| Formula | Space group | Functional | Lattice thermal conductivity along the a axis at 300 K from the Boltzmann transport equation with r2SCAN [W/m·K] | Lattice thermal cond. κ_latt ∥ b (T = 300 K, r2SCAN, Boltzmann eq.) [W/m·K] | κ_L along c at 300 K (r2SCAN-BTE) [W/m·K] | r2SCAN BTE mean free path Λ_50 at 50% thermal conductivity accumulation at 300 K [nm] | Lattice contribution to the thermal conductivity at 300 K (directional average, single isotope per element, r2SCAN + BTE) [W/m·K] | Four-phonon contribution to the total scattering rate of heat-carrying phonons at 300 K (BTE, r2SCAN) [%] |
|---|---|---|---|---|---|---|---|---|
| clinopyroxene CaZnGe2O6 | C2/c | r²SCAN | 3.82 | 3.14 | 5.21 | 23.1 | 4.19 | 7.5 |
| monoclinic BaBi₂O₄ | #12 | r2SCAN+rVV10 | 0.93 | 5.04 | 1.31 | 10.2 | 2.43 | 8.8 |